## Rb2PdCl4 in P4/mmm
r2SCAN + SOC results
valence-band spin-splitting energy: 0.00 meV
valence-band spin-splitting constant: 0.00 eV Å
spin splitting of the conduction band: 0.00 meV
spin-splitting coefficient αCB: 0.00 eV Å